Calculated properties

1. Ba₆MgZnO₈ [R32]: GGA-PBEsol cell volume V (hexagonal axes) 873.5 Å³, number of formula units Z 3, volume per atom 18.20 Å³
2. Zr4SnC2Sb [P-6m2]: PET-OMat-S (machine-learned potential) cell volume V 145.1 Å³, number of formula units Z 1
3. As3TeSe6 [P21/m]: r2SCAN+rVV10 cell volume V (20 atoms) 509.0 Å³
4. SnGe₃Si₈ [P3m1]: r²SCAN cell volume V 262.1 Å³, number of formula units Z 1